LiCr2Mo3O12 (P-1), element: Mo by PBEsol+U+V → mean U by linear response 4.33 eV, mean V to the ligands by linear response 1.29 eV, d share of the valence-band top by PBEsol+U+V 61 %